r²SCAN gives Fe2Ni5Al [I4/mmm] (remark: metallic, and in good metals electrons carry most of the heat) a B/G ratio of 2.14, a longitudinal speed of sound of 6.22 km/s, a transverse sound velocity of 3.33 km/s, a Debye-averaged speed of sound of 3.72 km/s, a Debye characteristic temperature of 497 K and a theoretical minimum κ_L of 1.4 W/(m K).
r²SCAN+rVV10 gives triclinic C22H16N2O2 [P-1] a B/G ratio of 2.24, a longitudinal speed of sound of 4.25 km/s, a transverse sound velocity of 2.25 km/s, a Debye-averaged speed of sound of 2.52 km/s, a Debye characteristic temperature of 364 K and a theoretical minimum κ_L of 1.1 W/(m K).
r²SCAN predicts that orthorhombic B4Mn2Nb [Immm] (remark: metallic, and in good metals electrons carry most of the heat) has a B/G ratio of 1.20, a longitudinal speed of sound of 9.03 km/s, a transverse sound velocity of 5.67 km/s, a Debye-averaged speed of sound of 6.25 km/s, a Debye characteristic temperature of 898 K and a theoretical minimum κ_L of 2.6 W/(m K).
r²SCAN predicts that orthorhombic Ge2PdTb [Immm] (remark: metallic, and in good metals electrons carry most of the heat) has a B/G ratio of 2.19, a longitudinal speed of sound of 4.49 km/s, a transverse sound velocity of 2.39 km/s, a Debye-averaged speed of sound of 2.67 km/s, a Debye characteristic temperature of 296 K and a theoretical minimum κ_L of 0.72 W/(m K).
r²SCAN predicts that monoclinic O5Te2 [P2_1] has a B/G ratio of 1.17, a longitudinal speed of sound of 4.48 km/s, a transverse sound velocity of 2.83 km/s, a Debye-averaged speed of sound of 3.12 km/s, a Debye characteristic temperature of 383 K and a theoretical minimum κ_L of 0.96 W/(m K).
r²SCAN gives cubic AgCa3O4 [Pm-3m] (remark: metallic, and in good metals electrons carry most of the heat) a B/G ratio of 1.76, a longitudinal speed of sound of 6.88 km/s, a transverse sound velocity of 3.91 km/s, a Debye-averaged speed of sound of 4.35 km/s, a Debye characteristic temperature of 546 K and a theoretical minimum κ_L of 1.5 W/(m K).
r²SCAN gives cubic F6GeHf [Fm-3m] a B/G ratio of 3.67, a longitudinal speed of sound of 4.72 km/s, a transverse sound velocity of 2.11 km/s, a Debye-averaged speed of sound of 2.38 km/s, a Debye characteristic temperature of 265 K and a theoretical minimum κ_L of 0.70 W/(m K).
r²SCAN gives rhombohedral Rh2S3 [R-3c] a B/G ratio of 1.91, a longitudinal speed of sound of 6.52 km/s, a transverse sound velocity of 3.62 km/s, a Debye-averaged speed of sound of 4.03 km/s, a Debye characteristic temperature of 473 K and a theoretical minimum κ_L of 1.2 W/(m K).
r²SCAN gives hexagonal Al3CoCuHf3Rh [P-6] (remark: metallic, and in good metals electrons carry most of the heat) a B/G ratio of 1.82, a longitudinal speed of sound of 5.26 km/s, a transverse sound velocity of 2.96 km/s, a Debye-averaged speed of sound of 3.30 km/s, a Debye characteristic temperature of 389 K and a theoretical minimum κ_L of 0.98 W/(m K).
r²SCAN predicts that Nb3Mn [Immm] (remark: metallic, and in good metals electrons carry most of the heat) has a B/G ratio of 2.69, a longitudinal speed of sound of 4.79 km/s, a transverse sound velocity of 2.39 km/s, a Debye-averaged speed of sound of 2.68 km/s, a Debye characteristic temperature of 311 K and a theoretical minimum κ_L of 0.81 W/(m K).
r²SCAN gives orthorhombic Au6InY [Pmm2] (remark: metallic, and in good metals electrons carry most of the heat) a B/G ratio of 6.33, a longitudinal speed of sound of 3.08 km/s, a transverse sound velocity of 1.11 km/s, a Debye-averaged speed of sound of 1.26 km/s, a Debye characteristic temperature of 141 K and a theoretical minimum κ_L of 0.41 W/(m K).
r²SCAN+U predicts that CoMn3(PO4)4 [Pm] has a B/G ratio of 1.35, a longitudinal speed of sound of 5.42 km/s, a transverse sound velocity of 3.31 km/s, a Debye-averaged speed of sound of 3.66 km/s, a Debye characteristic temperature of 484 K and a theoretical minimum κ_L of 1.3 W/(m K).
r²SCAN+rVV10 predicts that rhombohedral Er7FeI12 [R-3] has a B/G ratio of 1.51, a longitudinal speed of sound of 2.59 km/s, a transverse sound velocity of 1.53 km/s, a Debye-averaged speed of sound of 1.70 km/s, a Debye characteristic temperature of 154 K and a theoretical minimum κ_L of 0.29 W/(m K).
r²SCAN+U gives spinel Cr2O4Zn a B/G ratio of 2.53, a longitudinal speed of sound of 7.53 km/s, a transverse sound velocity of 3.83 km/s, a Debye-averaged speed of sound of 4.29 km/s, a Debye characteristic temperature of 587 K and a theoretical minimum κ_L of 1.8 W/(m K).
r²SCAN predicts that tetragonal CsF5PdRb2 [P4/mbm] has a B/G ratio of 2.10, a longitudinal speed of sound of 3.19 km/s, a transverse sound velocity of 1.72 km/s, a Debye-averaged speed of sound of 1.92 km/s, a Debye characteristic temperature of 210 K and a theoretical minimum κ_L of 0.50 W/(m K).
r²SCAN predicts that BaCuRuO5 [P-1] has a B/G ratio of 1.94, a longitudinal speed of sound of 4.62 km/s, a transverse sound velocity of 2.55 km/s, a Debye-averaged speed of sound of 2.84 km/s, a Debye characteristic temperature of 360 K and a theoretical minimum κ_L of 0.98 W/(m K).
r²SCAN+rVV10 gives monoclinic BiCl5Hg4S2 [P2_1] a B/G ratio of 2.70, a longitudinal speed of sound of 2.42 km/s, a transverse sound velocity of 1.21 km/s, a Debye-averaged speed of sound of 1.35 km/s, a Debye characteristic temperature of 133 K and a theoretical minimum κ_L of 0.29 W/(m K).
r²SCAN gives La6AuZn5 [Immm] (remark: metallic, and in good metals electrons carry most of the heat) a B/G ratio of 2.09, a longitudinal speed of sound of 3.50 km/s, a transverse sound velocity of 1.89 km/s, a Debye-averaged speed of sound of 2.11 km/s, a Debye characteristic temperature of 210 K and a theoretical minimum κ_L of 0.45 W/(m K).
r²SCAN predicts that orthorhombic B4Mn3Mo3 [Amm2] (remark: metallic, and in good metals electrons carry most of the heat) has a B/G ratio of 1.36, a longitudinal speed of sound of 7.86 km/s, a transverse sound velocity of 4.79 km/s, a Debye-averaged speed of sound of 5.29 km/s, a Debye characteristic temperature of 725 K and a theoretical minimum κ_L of 2.1 W/(m K).
r²SCAN gives tetragonal Co3W [I4/mmm] (remark: metallic, and in good metals electrons carry most of the heat) a B/G ratio of 2.03, a longitudinal speed of sound of 5.94 km/s, a transverse sound velocity of 3.24 km/s, a Debye-averaged speed of sound of 3.61 km/s, a Debye characteristic temperature of 476 K and a theoretical minimum κ_L of 1.4 W/(m K).
r²SCAN gives orthorhombic perovskite BaHfS3 a B/G ratio of 1.72, a longitudinal speed of sound of 4.18 km/s, a transverse sound velocity of 2.39 km/s, a Debye-averaged speed of sound of 2.65 km/s, a Debye characteristic temperature of 272 K and a theoretical minimum κ_L of 0.59 W/(m K).
r²SCAN predicts that LaTa2O6 [C2/m] (remark: metallic, and in good metals electrons carry most of the heat) has a B/G ratio of 2.18, a longitudinal speed of sound of 5.41 km/s, a transverse sound velocity of 2.89 km/s, a Debye-averaged speed of sound of 3.23 km/s, a Debye characteristic temperature of 397 K and a theoretical minimum κ_L of 1.1 W/(m K).
r²SCAN gives Ti2WGa [P4/mmm] (remark: metallic, and in good metals electrons carry most of the heat) a B/G ratio of 2.04, a longitudinal speed of sound of 5.37 km/s, a transverse sound velocity of 2.92 km/s, a Debye-averaged speed of sound of 3.26 km/s, a Debye characteristic temperature of 386 K and a theoretical minimum κ_L of 0.99 W/(m K).
r²SCAN+rVV10 predicts that tetragonal As4BiLa5 [I4/mmm] (remark: metallic, and in good metals electrons carry most of the heat) has a B/G ratio of 1.63, a longitudinal speed of sound of 4.32 km/s, a transverse sound velocity of 2.51 km/s, a Debye-averaged speed of sound of 2.78 km/s, a Debye characteristic temperature of 264 K and a theoretical minimum κ_L of 0.53 W/(m K).